Calculated properties

With r²SCAN, we obtain for germanium replacing gallium (next to 4 N) in AlGa2N2P in P3m1 (25% Ge doping) an electronic density of states near the Fermi level (within about 0.4 eV) of 0.101 states/eV per atom.
Calculations on PtCuAl4 in I422 with GGA-PBEsol yield an electronic density of states near the Fermi level (within about 0.4 eV) of 0.363 states/eV per atom.
With RPBE, we obtain for Co9Mg5Sb7 in P-6 an electronic density of states near the Fermi level (within about 0.4 eV) of 0.812 states/eV per atom.
With optB86b-vdW, we obtain for Ru in Fm-3m an electronic density of states near the Fermi level (within about 0.4 eV) of 1.098 states/eV per atom.
Calculations on Cd substituting for Mg in MgPd5P in P4/mmm (1 in 4) with GGA-PBE yield an electronic density of states near the Fermi level (within about 0.4 eV) of 0.327 states/eV per atom.
With LDA, we obtain for indium replacing aluminum in copper aluminum diselenide (CuAlSe2) in Amm2 (1 out of 9) an electronic density of states near the Fermi level (within about 0.4 eV) of 0.190 states/eV per atom.
Calculations on MoCr2O9 in Cmmm with GGA-PBEsol (remark: doubtful) yield an electronic density of states near the Fermi level (within about 0.4 eV) of 0.339 states/eV per atom.
Calculations on ordered Zn0.75Cd0.25O in Pm-3m with LDA (remark: doubtful) yield an electronic density of states near the Fermi level (within about 0.4 eV) of 0.026 states/eV per atom.
With GGA-PBEsol, we obtain for Zn3Li in P63/mmc (remark: doubtful) an electronic density of states near the Fermi level (within about 0.4 eV) of 0.238 states/eV per atom.
Calculations on Al9Nb3Ti4 in P4/mmm with WC yield an electronic density of states near the Fermi level (within about 0.4 eV) of 0.647 states/eV per atom.
With GGA-PBE, we obtain for sulfur replacing phosphorus (site 3 of 6) in Nb4CP3 in P3m1 (5.56% S doping) an electronic density of states near the Fermi level (within about 0.4 eV) of 0.483 states/eV per atom.
With RPBE, we obtain for Cu2OSe in C2 an electronic density of states near the Fermi level (within about 0.4 eV) of 0.404 states/eV per atom.
Calculations on a neutral missing carbon atom (4-fold site) in NbSiC2 in P63mc (32-atom supercell) with optB88-vdW yield an electronic density of states near the Fermi level (within about 0.4 eV) of 0.344 states/eV per atom.
Calculations on TiZrN in Pmn21 with LDA yield an electronic density of states near the Fermi level (within about 0.4 eV) of 0.562 states/eV per atom.
With r²SCAN, we obtain for germanium replacing silicon (next to 4 Si and 4 Zr) in C49 zirconium disilicide (12.5% Ge doping) (remark: doubtful: the k-mesh, or the interpolation on it, may be too coarse) an electronic density of states near the Fermi level (within about 0.4 eV) of 0.237 states/eV per atom.
With r²SCAN, we obtain for hexagonal Laves phase Os2Zr an electronic density of states near the Fermi level (within about 0.4 eV) of 0.838 states/eV per atom.
Calculations on rocksalt tantalum carbide with GGA-PBE (remark: doubtful) yield an electronic density of states near the Fermi level (within about 0.4 eV) of 0.318 states/eV per atom.
With r²SCAN, we obtain for Al3In3N4P2 in P3m1 (at a pressure of 9 GPa) an electronic density of states near the Fermi level (within about 0.4 eV) of 0.068 states/eV per atom.
With GGA-PBE, we obtain for Nb2TaN3 in P-62m an electronic density of states near the Fermi level (within about 0.4 eV) of 0.095 states/eV per atom.
With GGA-PBE, we obtain for ordered Ta0.25Nb0.75Te2 in P3m1 an electronic density of states near the Fermi level (within about 0.4 eV) of 0.695 states/eV per atom.
With optB88-vdW, we obtain for W2Ta2S5Se3 in Cm (+4.5% equibiaxial strain in (100), other strain components zero) an electronic density of states near the Fermi level (within about 0.4 eV) of 0.395 states/eV per atom, an E(ε) − E(0) of 58.37 meV per atom and a mean in-plane stress (negative in compression) of 9.399 GPa.
Calculations on ordered Hf0.5Ti0.5N in P4/mmm (1/1 superlattice) with r²SCAN yield an electronic density of states near the Fermi level (within about 0.4 eV) of 0.405 states/eV per atom, a Drude plasma energy ħω_p averaged over directions of 7.913 eV, a free-carrier plasma energy in the ab plane of 7.917 eV, a bare c-axis plasma frequency ω_p,c of 7.905 eV, an orientationally averaged ρλ figure of merit of 6.323 10⁻¹⁶ Ω m² and a product of resistivity and electron mean free path in the ab plane of 6.398 10⁻¹⁶ Ω m².
With GGA-PBE, we obtain for Pt3Ir5Si4 in P3m1 (on the lattice of Pt3Ni5Si4) an electronic density of states near the Fermi level (within about 0.4 eV) of 0.394 states/eV per atom.
Calculations on hexagonal niobium diboride with WC yield an electronic density of states near the Fermi level (within about 0.4 eV) of 0.339 states/eV per atom.